First-principles data

DFT (r2SCAN) gives Sr2PtCuGa4 [No. 38] a number of 5d electrons per platinum atom in filled states of 9.1, an occupied Pt 5d band center relative to the Fermi level of -3.69 eV, a number of 3d electrons per copper atom in filled states of 9.7, an occupied Cu 3d band center relative to the Fermi level of -3.49 eV, a number of 4s electrons per gallium atom in filled states of 1.3 and an occupied Ga 4s band center relative to the Fermi level of -6.19 eV. r²SCAN+rVV10 predicts that Ba7Al4Bi9 [No. 59] has a number of 5p electrons per barium atom in filled states of 6.0, an occupied Ba 5p band center relative to the Fermi level of -14.23 eV, a number of 3p electrons per aluminum atom in filled states of 2.1, a number of 6s electrons per bismuth atom in filled states of 1.7, an occupied Bi 6s band center relative to the Fermi level of -10.73 eV and a number of 6p electrons per bismuth atom in filled states of 4.2. DFT (r2SCAN) gives Sc6Ag5Au [No. 65] a number of 3d electrons per scandium atom in filled states of 1.8, an occupied Sc 3d band center relative to the Fermi level of -1.87 eV, a number of 4d electrons per silver atom in filled states of 9.7, an occupied Ag 4d band center relative to the Fermi level of -5.36 eV, a number of 5d electrons per gold atom in filled states of 9.6 and an occupied Au 5d band center relative to the Fermi level of -5.23 eV. DFT (r2SCAN) gives Ir2ZrSn [No. 194] a number of 5p electrons per tin atom in filled states of 2.7 and an occupied Sn 5p band center relative to the Fermi level of -4.12 eV. DFT (r2SCAN) gives Ag3ZnGa3 [No. 176] a number of 4d electrons per silver atom in filled states of 9.8, an occupied Ag 4d band center relative to the Fermi level of -5.44 eV, a number of 3d electrons per zinc atom in filled states of 10, an occupied Zn 3d band center relative to the Fermi level of -7.93 eV, a number of 4s electrons per gallium atom in filled states of 1.3 and an occupied Ga 4s band center relative to the Fermi level of -6.07 eV. r²SCAN+U gives FrMn(HSO4)(SO4)·2H2O [P1] a number of 3d electrons per manganese atom in filled states of 5.2, an occupied Mn 3d band centre relative to the VBM of -1.83 eV, a number of 1s electrons per hydrogen atom in filled states of 0.4, an occupied H 1s band centre relative to the VBM of -8.27 eV, a number of 3p electrons per sulfur atom in filled states of 1.2 and an occupied S 3p band centre relative to the VBM of -7.14 eV. DFT (r2SCAN) predicts that Ta3Cr2Ru [No. 123] has a number of 5d electrons per tantalum atom in filled states of 3.9, an occupied Ta 5d band center relative to the Fermi level of -2.59 eV, a number of 3d electrons per chromium atom in filled states of 5.2, an occupied Cr 3d band center relative to the Fermi level of -1.62 eV, a number of 4d electrons per ruthenium atom in filled states of 7.3 and an occupied Ru 4d band center relative to the Fermi level of -3.31 eV. DFT (r2SCAN) gives Zr4Ni2H9 [No. 2] a number of 4d electrons per zirconium atom in filled states of 3.1, an occupied Zr 4d band center relative to the Fermi level of -3.26 eV, a number of 3d electrons per nickel atom in filled states of 8.8, an occupied Ni 3d band center relative to the Fermi level of -2.05 eV, a number of 1s electrons per hydrogen atom in filled states of 1.1 and an occupied H 1s band center relative to the Fermi level of -6.46 eV. DFT (r2SCAN) predicts that Y3Rh3In2Sn [No. 38] has a number of 4d electrons per yttrium atom in filled states of 2.0, an occupied Y 4d band center relative to the Fermi level of -2.36 eV, a number of 4d electrons per rhodium atom in filled states of 8.5, an occupied Rh 4d band center relative to the Fermi level of -2.28 eV, a number of 5s electrons per indium atom in filled states of 1.1 and an occupied In 5s band center relative to the Fermi level of -5.96 eV. DFT (r2SCAN) predicts that YCu3Ga2 [Cmmm] has a number of 4p electrons per gallium atom in filled states of 2.7 and an occupied Ga 4p band center relative to the Fermi level of -3.42 eV. DFT (r2SCAN) gives Sc5Ni2As [No. 140] a number of 4p electrons per arsenic atom in filled states of 4.1 and an occupied As 4p band center relative to the Fermi level of -3.61 eV. r²SCAN+rVV10 gives BiSbS3 [No. 62] a number of 3p electrons per sulfur atom in filled states of 4.6 and an occupied S 3p band centre relative to the VBM of -2.31 eV. DFT (r2SCAN) gives RbAsIF3 [No. 2] a number of 5p electrons per iodine atom in filled states of 5.5, an occupied I 5p band centre relative to the VBM of -0.73 eV, a number of 2p electrons per fluorine atom in filled states of 5.6 and an occupied F 2p band centre relative to the VBM of -5.24 eV. DFT (r2SCAN) gives Y3Pt4Ge2 [C2/m] a number of 4d electrons per yttrium atom in filled states of 2.0, an occupied Y 4d band center relative to the Fermi level of -2.93 eV, a number of 5d electrons per platinum atom in filled states of 9.0, an occupied Pt 5d band center relative to the Fermi level of -3.53 eV, a number of 4s electrons per germanium atom in filled states of 1.4 and an occupied Ge 4s band center relative to the Fermi level of -9.28 eV. DFT (r2SCAN) gives MgRhAuZn [No. 47] a number of 4d electrons per rhodium atom in filled states of 8.9, an occupied Rh 4d band center relative to the Fermi level of -2.10 eV, a number of 5d electrons per gold atom in filled states of 9.8, an occupied Au 5d band center relative to the Fermi level of -5.35 eV, a number of 3d electrons per zinc atom in filled states of 10 and an occupied Zn 3d band center relative to the Fermi level of -7.44 eV. DFT (r2SCAN) predicts that Ag2RhIn [No. 123] has a number of 5p electrons per indium atom in filled states of 2.2 and an occupied In 5p band center relative to the Fermi level of -3.76 eV.